Simulation summary

Ga6Te3S2 (C2/m, No. 12) | GGA-PBEsol | volume of the conventional unit cell (22 atoms) 477.8 Å³
MgCd5Te6 (C222, No. 21) | GGA-PBEsol | unit cell volume 817.7 Å³ | number of formula units Z 2 | volume per atom 34.07 Å³